DFT results

[DFT-r2SCAN] intermetallic TiCuSn2 (space group P4/nmm, #129): shear elastic modulus = 39.0 GPa, modulus of elasticity in tension = 103 GPa, transverse contraction ratio = 0.33, crystal density = 7.77 g/cc, bulk modulus of elasticity = 98.8 GPa, universal elastic anisotropy index = 0.20
[DD-RSH-CAM] La2Si2O7 (space group C2/m, #12), oxygen self-interstitial: transition level ε(+2/+1) measured from the VBM = 1.57 eV, transition level ε(+2/+1) measured down from the CBM = 6.56 eV, transition level ε(+1/0) measured from the VBM = 1.94 eV, transition level ε(+1/0) measured down from the CBM = 6.19 eV, transition level ε(0/-1) measured from the VBM = 4.23 eV, transition level ε(0/-1) measured down from the CBM = 3.90 eV
[HSE06+SOC] mercury beryllium telluride (Hg3BeTe4) (space group I-42m, #121), holes: Seebeck coefficient S at T = 600 K and doping concentration 1e+18 cm⁻³ = 522 μV K⁻¹, Seebeck coefficient S at T = 600 K and doping concentration 1e+19 cm⁻³ = 331 μV K⁻¹, Seebeck coefficient S at T = 600 K and doping concentration 1e+20 cm⁻³ = 159 μV K⁻¹, Seebeck coefficient S at T = 600 K and doping concentration 1e+21 cm⁻³ = 50 μV K⁻¹
[PET-OMat-S (machine-learned potential)] strontium tin selenide (Sr2SnSe3) (space group P-3m1, #164): elastic tensor component C44 = 35.05 GPa, Poisson's ratio from the Hill-averaged bulk and shear moduli = 0.246, polycrystalline longitudinal elastic wave velocity vl = 4.005 km/s, shear sound speed (polycrystalline) = 2.323 km/s, Debye temperature derived from elastic moduli = 245.8 K
[r2SCAN+SOC] chalcopyrite CdSnAs2, electrons (remark: The undoped crystal's own electrons and holes change the coefficient by 10 μV/K or more up to 10¹⁸ per cm³ at 600 K and up to 10¹⁹ at 900 K, and the second set's often at heavier doping and lower temperature too. Those values hang on the gap, and on giving electrons and holes the same relaxation time. r2SCAN usually makes a gap too narrow. HSE06 gives these bands a gap of 0.25 eV): maximum power factor per unit relaxation time (PF/τ) at 300 K = 0.44 ×10¹⁰ W/(m K² s), maximum power factor per unit relaxation time (PF/τ) at 600 K = 1.5 ×10¹⁰ W/(m K² s), maximum power factor per unit relaxation time (PF/τ) at 900 K = 3.7 ×10¹⁰ W/(m K² s)
[r2SCAN+U shifted to the HSE06 gap] radium calcium uranium oxide (Ra4CaU3O12) (space group C2/m, #12): principal refractive index at 589 nm (6° from a) = 2.08, refractive index n for 589 nm light polarised almost normal to the a–b plane = 2.42, refractive index along the b axis at 589 nm = 2.57
[DFT-PBEsol] intermetallic LiCu2Ni (space group P4/mmm, #123): theoretical band gap = 0.0 eV
[DFT-r2SCAN] intermetallic Ru2CrAl (space group P4/mmm, #123): C11 = 410 GPa, C12 = 148 GPa, C13 = 152 GPa, C33 = 389 GPa, C44 = 161 GPa, C66 = 151 GPa